Computed values

Ge2Te2S [Cmc21] by r²SCAN+rVV10 → electronic density of states N(E_F) with SO coupling 0.41 per eV per atom
Sc4HfN5(310) [I4/m] by DFT (r2SCAN) → surface energy 1.47 J/m^2
lead sesquioxide (Pb2O3) [Pnma] by DFT (r2SCAN) → effective hole mass along the crystallographic c axis 1.4 m_e, effective hole mass parallel to a 1.4 m_e, effective hole mass parallel to b 2.2 m_e
YB2C [Pbam] by DFT (r2SCAN) (remark: metallic, and in good metals electrons carry most of the heat) → bulk/shear modulus ratio 1.25, longitudinal sound velocity v_L 8.99 km/s, shear wave velocity 5.59 km/s, average sound velocity 6.16 km/s, Debye characteristic temperature 831 K, κ_L,min 2.3 W/mK
LaUO2Cl2 [P4mm], evaluated at temperature T = 600 K by r²SCAN+U → phonon frequency below which 50% of the heat is carried for a grain size of 100 nm 74 cm^-1, phonon frequency below which 90% of the heat is carried for a grain size of 100 nm 368 cm^-1
LaRhPt [P-6m2] by DFT (r2SCAN) → mean atomic volume 22.3 Å³/atom
LaNi2Ag3 [P6/mmm] by DFT (r2SCAN) → N(E_F) 0.34 per eV per atom
tetragonal CHN, under 3 GPa pressure by rev-vdW-DF2 (remark: doubtful) → directionally averaged hole effective mass (harmonic mean) 2.034 m_e
Ca3AlN3 [P2_1/c], magnesium at the aluminum position, under the most favorable growth conditions for the defect by r²SCAN with HSE06 band edges → formation energy (E_F = E_g/2) 0.48 eV
RbBS3 [P21/c], at 300 K by DFT (r2SCAN) → single-grain lattice thermal conductivity κ_l (a axis, 100 nm grain) 0.52 W/mK, intragrain lattice thermal conductivity along b for a grain size of 100 nm 0.47 W/mK, lattice thermal conductivity κ_L of an individual 100 nm crystallite along the c axis 1.7 W/mK
Y2ScIn3Te6 [C2/m], electrons in the conduction band by r²SCAN + spin-orbit coupling (remark: The undoped crystal's own electrons and holes change the coefficient by 10 μV/K or more up to 10²⁰ per cm³ at 300 K, up to 10²¹ at 600 K and up to 10²¹ at 900 K, and the second set's often at heavier doping and lower temperature too. Those values hang on the overlap, and on giving electrons and holes the same relaxation time. r2SCAN can close a real gap. HSE06 gives these bands no gap) → peak thermoelectric power factor per relaxation time at 300 K 16 ×10¹⁰ W/(m K² s), peak thermoelectric power factor per relaxation time at 600 K 24 ×10¹⁰ W/(m K² s), peak thermoelectric power factor per relaxation time at 900 K 30 ×10¹⁰ W/(m K² s)
LaAgOTe [P4/nmm], nitrogen at the oxygen position by r²SCAN with HSE06 band edges → (-/0) charge transition level above the VBM 0.03 eV, (-/0) charge transition level below the CBM 2.37 eV
beta-zirconium oxide phosphate, evaluated at temperature T = 600 K by DFT (r2SCAN) → lattice thermal conductivity along the a axis 3.2 W/mK, κ_ph ∥ b 2.7 W/mK, lattice thermal conductivity along [001] 2.8 W/mK
manganese germanium nitride (MnGeN2) [Pna2_1] by DFT (r2SCAN) → electron occupation of the 3d subshell per manganese atom 5.3, normalized first moment of the occupied Mn 3d projected density of states about the VBM -2.17 eV, electron occupation of the 4s subshell per germanium atom 0.7, normalized first moment of the occupied Ge 4s projected density of states about the VBM -9.53 eV, electron occupation of the 4p subshell per germanium atom 1.2, normalized first moment of the occupied Ge 4p projected density of states about the VBM -5.40 eV
magnesium oxide (MgO), sulfur at the oxygen position, under the most favorable growth conditions for the defect by r²SCAN with HSE06 band edges (remark: further charges may be stable) → defect formation energy ΔH_D,q (q = +1, E_F = E_V) 1.68 eV, defect formation energy ΔH_D,q (q = 0, E_F = E_V) 2.85 eV
RbK3In2Cl6 [C2/m] by r²SCAN+rVV10 → electron occupation of the 4p subshell per rubidium atom 6.0, normalized first moment of the occupied Rb 4p projected density of states about the VBM -9.68 eV, electron occupation of the 3p subshell per potassium atom 6.0, normalized first moment of the occupied K 3p projected density of states about the VBM -12.36 eV, electron occupation of the 5s subshell per indium atom 1.9, normalized first moment of the occupied In 5s projected density of states about the VBM -1.91 eV
ScZrRhIr [F-43m], Ir-193 Mossbauer data by DFT (r2SCAN) → chemical isomer shift of Ir relative to iridium metal 1.91 mm/s, quadrupole splitting (QS) at the Ir site 0.00 mm/s
Ta3CrRu4 [Im-3m] by DFT (PBEsol) → mean atomic volume 14.9 Å³/atom
HfZrTiNi3PdAs4 [Pm] by DFT (r2SCAN) → electric field gradient (EFG) V_zz at hafnium nuclei -15.8 ×10²¹ V/m², Hf quadrupolar asymmetry parameter η_Q 0.73, magnitude of e²qQ/h at the Hf site 1289 MHz, highest zero-field quadrupole resonance frequency of the Hf nuclei 261 MHz, electric field gradient (EFG) V_zz at zirconium nuclei -3.77 ×10²¹ V/m², Zr quadrupolar asymmetry parameter η_Q 0.18
Mg12InGa3 [P4/mmm] by DFT (r2SCAN) → electron occupation of the 4p subshell per gallium atom 3.5, mean energy of the filled gallium 4p states measured from the Fermi level -2.43 eV
SrMgSb2 [P4/nmm] by r²SCAN+rVV10 → electronic density of states N(E_F) with SO coupling 0.18 per eV per atom
Na5PaO5 [C2/m] by DFT (r2SCAN) → hole mass 7° off the ab-plane normal 1.8 m_e, m_h* (7° from a) 3.8 m_e, effective hole mass parallel to b 7.9 m_e
Mg3Ta2O8 [C2/c], evaluated at temperature T = 300 K by DFT (r2SCAN) → cubic anharmonic force as a percentage of the harmonic force at classical thermal displacements 16, four-phonon percentage of the total scattering rate of heat-carrying phonons 5, tunnelling contribution as a percentage of thermal conductivity 10
Cd4ZnS4Te [Imm2] by DFT (LDA) (remark: doubtful: it includes the strain energy of another functional's geometry) → ΔH_f -0.60 eV atom⁻¹